First-principles data

- IrCoAl2 in P4/mmm: DFT-r2SCAN (remark: doubtful) unit-cell volume (16 atoms) 200.8 Å³
- monoclinic PtBr2 in P21/c, monoclinic: r2SCAN+D4 unit-cell volume 156.8 Å³, number of atoms in the cell 6, volume per atom 26.13 Å³
- orthorhombic Zr4N3O in Cmmm, orthorhombic: SevenNet-l3i5 (machine-learned potential) unit-cell volume (16 atoms) 196.7 Å³, volume per atom 12.29 Å³
- monoclinic Ba3SrN2Br2 in Pm, monoclinic: PET-OMAD-S (machine-learned potential) unit-cell volume (8 atoms) 218.4 Å³
- NbWV2Si4 in Pmm2: DFT-r2SCAN unit-cell volume (8 atoms) 113.8 Å³
- tetragonal HfScIr2 in P4/mmm, tetragonal: r2SCAN+rVV10 unit-cell volume (4 atoms) 67.84 Å³
- trigonal Cu2InAlO4 in P-3m1, trigonal: MACE-MPA-0 (machine-learned potential) unit-cell volume (8 atoms) 98.16 Å³
- orthorhombic KRh(CN)2 in Amm2, orthorhombic: DFT-r2SCAN unit-cell volume (12 atoms) 200.3 Å³, volume per atom 16.69 Å³
- tetragonal NbNiSi in P42/mmc, tetragonal: DFT-PBE unit-cell volume 94.04 Å³, number of atoms in the cell 6, volume per atom 15.67 Å³
- rhombohedral AlSeBr in R3m, rhombohedral: r2SCAN+rVV10 unit-cell volume (hexagonal axes) 244.6 Å³, number of atoms in the cell 9
- monoclinic Al2O2(O2) in C2/m, monoclinic: DFT-HSE06 unit-cell volume 112.3 Å³, number of formula units Z 2, volume per atom 9.360 Å³
- tetragonal InGa2AlSb4 in I-4, tetragonal: DFT-HSE06 unit-cell volume 487.4 Å³, number of formula units Z 2
- tetragonal AgMn2AsTe4 in I-42m, tetragonal: DFT-PBEsol (remark: not the ground state) unit-cell volume (16 atoms) 489.5 Å³
- trigonal SrTaAsO6 in P312, trigonal: DFT-HSE06 unit-cell volume (Z = 1) 122.0 Å³
- tetragonal Li2AgVS4 in P-42m, tetragonal: DFT-r2SCAN unit-cell volume (Z = 1) 208.5 Å³, volume per atom 26.06 Å³
- Co2Si-type Ni2Ge: DFT-PBE unit-cell volume 143.7 Å³, number of formula units Z 4
- K2Fe5Ge6O19(OH)3 in P3: r2SCAN+U unit-cell volume 386.8 Å³, number of formula units Z 1
- hexagonal Zr4C2SbS in P-6m2, hexagonal: r2SCAN+SOC unit-cell volume (8 atoms) 134.1 Å³, volume per atom 16.77 Å³
- CaLaScCu6 in P6/mmm: DFT-r2SCAN unit-cell volume 329.2 Å³, number of formula units Z 2
- Ca4NPSe in Cmcm: MACE-MPA-0 (machine-learned potential) unit-cell volume 641.5 Å³, number of atoms in the cell 28
- rhombohedral Al5P2As2Sb in R3m, rhombohedral: HISS unit-cell volume (hexagonal axes) 685.4 Å³, number of formula units Z 3
- cubic TiBr2 in Fd-3m, cubic: r2SCAN+U+rVV10 unit-cell volume (Z = 16) 1307 Å³
- Th7Os3 in P63mc: DFT-r2SCAN unit-cell volume 551.4 Å³, number of atoms in the cell 20
- monoclinic In2SbSe2 in C2/m, monoclinic: r2SCAN+rVV10 unit-cell volume (20 atoms) 565.4 Å³, volume per atom 28.27 Å³
- trigonal TlAlW2O8 in P-3m1, trigonal: DFT-r2SCAN unit-cell volume 199.1 Å³, number of formula units Z 1
- tetragonal Ti8Ge in I4/mmm, tetragonal: MACE-MPA-0 (machine-learned potential) (remark: doubtful: it relaxed to a cell whose proportions differ from the given one's by over 8%) unit-cell volume 299.4 Å³, number of formula units Z 2
- Be5CN2 in I-4m2: DFT-r2SCAN unit-cell volume (Z = 2) 109.1 Å³, volume per atom 6.820 Å³
- hexagonal TiS in P63/mmc, hexagonal: DFT-r2SCAN unit-cell volume (4 atoms) 59.64 Å³
- rhombohedral Ag4SrAs2 in R-3m, rhombohedral: r2SCAN+SOC unit-cell volume (hexagonal axes, Z = 3) 440.5 Å³, volume per atom 20.97 Å³
- LaPdAs in I41md: DFT-r2SCAN unit-cell volume (12 atoms) 273.2 Å³
- orthorhombic CoNiSi4 in Pmmn, orthorhombic: PET-OMat-S (machine-learned potential) unit-cell volume (Z = 2) 155.4 Å³
- perovskite SrBiO3: DFT-HSE06 unit-cell volume (Z = 4) 307.2 Å³